Task: estimate the r²SCAN+rVV10 result for C12H10B2N2O2 [P21/c].
Answer: pressure derivative of the band gap -58.5 meV/GPa, calculated band-gap deformation potential dE_g/d ln V 0.80 eV, calculated volume deformation potential of the minimum direct band gap 0.75 eV and bulk modulus under hydrostatic loading 13.7 GPa

Task: estimate the r²SCAN+rVV10 result for AlGa3Se4 [P63mc].
Answer: pressure derivative of the band gap -179 meV/GPa, calculated band-gap deformation potential dE_g/d ln V 4.75 eV, calculated volume deformation potential of the minimum direct band gap 0.69 eV and bulk modulus under hydrostatic loading 26.6 GPa